Simulation summary

Within PBEsol, BaSrAuP [F-43m] is found to have a theoretical VBM–CBM gap of 0.52 eV. Within r2SCAN+rVV10, CsMnPaSe3 [#63] is found to have a net magnetization of 0.19 T and an electron spin polarisation at εF of -100 %. B2K3O6Y [#58] was studied in r2SCAN, where its frequency of the highest phonon mode equals 1342 cm-1, its phonon band centre equals 419 cm-1, its Debye temperature from the first moment of the phonon density of states equals 804 K, its largest phonon DOS gap equals 219 cm-1, its phonon zero-point energy EZP equals 78.0 meV per atom and its specific heat cv at 298 K equals 0.666 J/(g K). Within r2SCAN, CoNZr3 [#63] is found to have a TC of 243 K, a mean-field ordering temperature of 339 K, a paramagnetic Curie–Weiss temperature of 339 K and an energy width of the spin-wave spectrum of 349 meV.